We ran r²SCAN+U+rVV10 on CsPb2VBr8 (P-1, No. 2) and found that its electron effective mass m* is 30.00 m_e.

We ran r²SCAN on Rb3B6O10Br (R3m) and found that its electron effective mass m* is 0.48 m_e.

When MgSnCl6 (R-3, No. 148) is calculated with HSE06, the electron effective mass m* is 0.70 m_e.

When Ba2GdFeO6 (Fm-3m) is calculated with r²SCAN+U, the electron effective mass m* is 0.34 m_e.